Computed values

Within r²SCAN+U, Sr2FeTiO6 (P4/mmm) is found to have a unit-cell volume of 234.0 Å³ and a number of atoms in the cell of 20.
B2NP (P-4m2) was studied in LDA, where its unit-cell volume (8 atoms) equals 67.56 Å³.
Within PBE, Ti2Ge3B2O13 (C2) is found to have a unit-cell volume of 1227 Å³ and a number of atoms in the cell of 40.
TiZrMg2O6 (R3) was studied in SevenNet-0+D3(BJ) (machine-learned potential), where its unit-cell volume (hexagonal axes) equals 658.8 Å³ and its number of formula units Z equals 6.
Within HSEsol, SnGe8Pb3 (Pmm2) is found to have a unit-cell volume of 327.9 Å³, a number of formula units Z of 1 and a volume per atom of 27.32 Å³.
Within r²SCAN+rVV10, ScCa2AsS2 (P3m1) is found to have a unit-cell volume (30 atoms) of 657.3 Å³.
Within r2SCAN, LuCaLi3SiN4 (C2/m) is found to have a unit-cell volume (Z = 4) of 430.4 Å³ and a volume per atom of 10.76 Å³.
CaPd2Au (R-3m) was studied in r2SCAN, where its unit-cell volume (hexagonal axes, Z = 9) equals 687.6 Å³.
Within r²SCAN+rVV10, LaNCl3 (P-1) is found to have a unit-cell volume (10 atoms) of 289.9 Å³ and a volume per atom of 28.99 Å³.
Within PET-MAD-S 1.6 (machine-learned potential), Ta2CAl (R-3m) is found to have a unit-cell volume (hexagonal axes, 12 atoms) of 171.8 Å³ and a volume per atom of 14.32 Å³.
BST50 (Pmm2) was studied in MACE-MPA-0+D3(BJ) (machine-learned potential), where its unit-cell volume equals 125.2 Å³, its number of atoms in the cell equals 10 and its volume per atom equals 12.52 Å³.
AlPt4 (I4/m) was studied in HSE06, where its unit-cell volume (Z = 2) equals 149.1 Å³.
Within PBEsol, NbZrHfN3 (Imm2) is found to have a unit-cell volume of 134.6 Å³ and a number of atoms in the cell of 12.
zinc-blende aluminum arsenide was studied in PBEsol, where its unit-cell volume equals 183.4 Å³, its number of atoms in the cell equals 8 and its volume per atom equals 22.92 Å³.
Within HSE06, Al4IrRh3 (P4/mmm) is found to have a unit-cell volume of 105.0 Å³ and a number of atoms in the cell of 8.
NiSc (Cmcm) was studied in r2SCAN, where its unit-cell volume equals 130.5 Å³ and its number of atoms in the cell equals 8.
Pd7Sn7Pb (Pm) was studied in PET-MAD-S 1.6 (machine-learned potential), where its unit-cell volume (Z = 1) equals 307.2 Å³ and its volume per atom equals 20.48 Å³.
Zn2Hg2S3Se (Pmm2) was studied in PBE, where its unit-cell volume equals 193.7 Å³ and its number of formula units Z equals 1.
Ga3AlInIrNd (Fmmm) was studied in SevenNet-l3i5 (machine-learned potential) (remark: not the ground state), where its unit-cell volume (56 atoms) equals 1122 Å³.
Within r2SCAN, Fe2BaN3 (Cmc21) is found to have a unit-cell volume of 328.1 Å³, a number of formula units Z of 4 and a volume per atom of 13.67 Å³.
Within SevenNet-l3i5 (machine-learned potential), CoCdO3 (C2/c) is found to have a unit-cell volume of 465.0 Å³, a number of formula units Z of 8 and a volume per atom of 11.63 Å³.
zinc-blende cadmium oxide was studied in r2SCAN, where its unit-cell volume (8 atoms) equals 130.5 Å³.
PdNb8 (Fmmm) was studied in HISS, where its unit-cell volume (36 atoms) equals 626.5 Å³.
AlB2-type thorium disilicide was studied in PBE, where its unit-cell volume equals 61.44 Å³ and its number of formula units Z equals 1.